Computed values

When rhombohedral AsCe<sub>5</sub>F<sub>8</sub>Te<sub>2</sub> (R3m) is calculated with r²SCAN+U, the conventional cell volume (hexagonal axes, 48 atoms) is 916.8 Å³ and the volume per atom is 19.10 Å³.
We ran r²SCAN+rVV10 on SnMoO4F2 (P-1) and found that its volume of the unit cell is 418.6 Å³, its number of formula units Z is 4 and its volume per atom is 13.08 Å³.
When tetragonal CaTe<sub>4</sub>Zn<sub>3</sub> (P-4m2) is calculated with PET-OMAD-S (machine-learned potential), the unit cell volume (8 atoms) is 249.8 Å³ and the volume per atom is 31.23 Å³.
We ran vdW-DF3-opt1 on trigonal AlO<sub>3</sub>Sn (P-31m) and found that its cell volume is 138.8 Å³ and its number of atoms in the cell is 10.
We ran r2SCAN on orthorhombic MoNi<sub>3</sub>Si<sub>3</sub>Tc<sub>2</sub> (Pnma) and found that its volume of the conventional unit cell (36 atoms) is 440.6 Å³.
When tetragonal AlCuMg<sub>2</sub>S<sub>4</sub> (I-42m) is calculated with PBE0, the volume of the unit cell is 330.1 Å³ and the number of atoms in the cell is 16.
When rhombohedral As<sub>2</sub>HfK<sub>2</sub>O<sub>6</sub> (R-3m) is calculated with r²SCANh, the unit cell volume (hexagonal axes) is 511.8 Å³, the number of formula units Z is 3 and the volume per atom is 15.51 Å³.
When cubic AgAlLaMg (F-43m) is calculated with r2SCAN, the unit-cell volume (Z = 4) is 373.8 Å³.
When hexagonal InMg<sub>5</sub> (P-62m) is calculated with LDA, the volume of the unit cell is 129.1 Å³ and the number of formula units Z is 1.
When FeAuBrCl3 (P1) is calculated with r²SCAN+U+rVV10, the unit cell volume is 158.9 Å³, the number of atoms in the cell is 6 and the volume per atom is 26.48 Å³.
We ran r2SCAN on tetragonal Ac<sub>2</sub>HfN<sub>2</sub>Se<sub>2</sub> (I4/mmm) and found that its unit cell volume is 299.4 Å³ and its number of formula units Z is 2.
When tetragonal MoNbV<sub>2</sub> (P4/mmm) is calculated with r2SCAN, the unit-cell volume is 59.86 Å³ and the number of atoms in the cell is 4.
When tetragonal Ag<sub>4</sub>ScZr<sub>3</sub> (I4mm) is calculated with r²SCAN+SOC, the cell volume (Z = 2) is 319.2 Å³.
When orthorhombic STeTh (Pnma) is calculated with r²SCAN+rVV10, the unit cell volume is 315.5 Å³, the number of formula units Z is 4 and the volume per atom is 26.29 Å³.
When monoclinic ordered Ba<sub>0.5</sub>Sr<sub>0.5</sub>TiO<sub>3</sub> (Pm) is calculated with PBEsol, the unit-cell volume (10 atoms) is 122.8 Å³.
When hexagonal AlLuO<sub>3</sub> (P6<sub>3</sub>/mmc) is calculated with PBEsol, the conventional cell volume (10 atoms) is 113.0 Å³.